Computed values

Calculations on ScBiO3 [R3c, rhombohedral] with GGA-PBE yield a unit cell volume (hexagonal axes) of 423.5 Å³ and a number of atoms in the cell of 30.
Calculations on Y6Rh2Al5SnGe4 [Amm2, orthorhombic] with SevenNet-l3i5 (machine-learned potential) yield a unit cell volume of 724.8 Å³, a number of formula units Z of 2 and a volume per atom of 20.13 Å³.
Calculations on LaAgGe2Al [I-4m2] with PET-OMat-S (machine-learned potential) yield a unit cell volume of 211.1 Å³ and a number of formula units Z of 2.
With LDA, we obtain for Sr2HfTiO6 [C2/m, monoclinic] a unit cell volume of 245.4 Å³, a number of formula units Z of 2 and a volume per atom of 12.27 Å³.
Calculations on K2FePu3O12 [C2/m, monoclinic] with r2SCAN+U yield a unit cell volume (Z = 2) of 563.8 Å³.
Calculations on CoNiSn8 [C222] with GGA-PBEsol yield a unit cell volume of 438.3 Å³ and a number of atoms in the cell of 20.
With r²SCAN, we obtain for CsMg6Al5Te14 [P1] a unit cell volume of 894.9 Å³ and a number of atoms in the cell of 26.
Calculations on SiNH [Pca2_1, orthorhombic] with GGA-PBE yield a unit cell volume of 171.0 Å³, a number of formula units Z of 4 and a volume per atom of 14.25 Å³.
Calculations on P2O3S2 [Ccc2, orthorhombic] with r2SCAN+rVV10 yield a unit cell volume of 558.6 Å³ and a number of formula units Z of 4.
With GGA-PBEsol, we obtain for Ca3MgO [Pm-3m, cubic] a unit cell volume of 119.2 Å³, a number of atoms in the cell of 5 and a volume per atom of 23.84 Å³.
Calculations on RuCo2Ga [Fm-3m, cubic] with GGA-PBEsol yield a unit cell volume (Z = 4) of 193.5 Å³ and a volume per atom of 12.10 Å³.
Calculations on ordered SrZr0.5Ti0.5O3 [Amm2, orthorhombic] with GGA-PBE yield a unit cell volume of 275.6 Å³, a number of atoms in the cell of 20 and a volume per atom of 13.78 Å³.